First-principles data

Cu2V4O9 (space group C2/c); r2SCAN+U; density 5.22 g/cm³; energy above competing phases 45 meV/atom
Mn3Cd2SSe4 (space group R3m); r²SCAN (remark: not the ground state); density 4.665 g/cm³; mean distance to the nearest neighbour 2.533 Å; lattice constant a 4.211 Å; lattice constant c 51.30 Å; mean distance from the Mn site to its 4 nearest neighbours 2.550 Å